First-principles data

## L12 GaPt3 (space group Pm-3m)
PBE results
unit-cell volume: 61.28 Å³
number of atoms in the cell: 4

## MoInO6 (space group P2)
r2SCAN+rVV10 results
cell volume V (Z = 4): 484.8 Å³